Calculated properties

When AlCd$_{2}$LiTe$_{4}$ (I-42m) is calculated with DFT (PBEsol), the cell volume is 509.4 Å³ and the number of atoms in the cell is 16. We ran BLYP on GeSiC2 (R3m) and found that its cell volume (hexagonal axes) is 140.7 Å³ and its number of formula units Z is 3. When InSbO4 (P-4m2) is calculated with MACE-MPA-0 (machine-learned potential), the unit cell volume (Z = 1) is 69.74 Å³. When AlGa$_{3}$P$_{3}$Sb (R3m) is calculated with HISS, the unit cell volume (hexagonal axes) is 528.2 Å³ and the number of atoms in the cell is 24. When GeSe$_{2}$Ta (P6$_{3}$/mmc) is calculated with hybrid DFT (HSE06), the volume of the conventional unit cell (Z = 2) is 174.5 Å³ and the volume per atom is 21.81 Å³. When K$_{3}$RbS$_{4}$Se (R3m) is calculated with DFT (PBE), the unit cell volume (hexagonal axes) is 876.4 Å³ and the number of atoms in the cell is 27. When NbNiSi (P-62m) is calculated with MACE-MPA-0 (machine-learned potential), the unit-cell volume (9 atoms) is 122.8 Å³. We ran DFT (PBEsol) on Mo$_{3}$Nb$_{2}$Zr (P4/mmm) and found that its volume of the unit cell (Z = 1) is 101.0 Å³.